Compound; Space group; Case; Method; Longest distance from Mg to its first shell of neighbours [Å]; Strain normal to the (010) plane [%]
SnMgP2O8; C2/m; -0.5% biaxial strain parallel to (010); r2SCAN; 2.191; 0.220